Computed values

When tetragonal HfCo2Ge2 [I4/mmm] is calculated with BEEF-vdW, the formation energy from the elements is -0.4 eV atom⁻¹.
We ran r2SCAN+rVV10 on triclinic C12H13NO4 [P-1] and found that its B/G is 2.67, its longitudinal wave speed cL is 3.54 km s⁻¹, its S-wave velocity VS is 1.77 km s⁻¹, its average acoustic velocity is 1.99 km s⁻¹, its θ_Debye is 285 K and its minimum lattice thermal conductivity κ_min is 0.91 W m-1 K-1.